First-principles data

With r²SCAN, we obtain for TiAlCl6 [R-3, #148] (remark: another spin order may be lower) a net moment of 1.00 μB/formula unit. With HSE, we obtain for Y6UO12 [R-3, #148] a net moment of 0.00 μB/formula unit.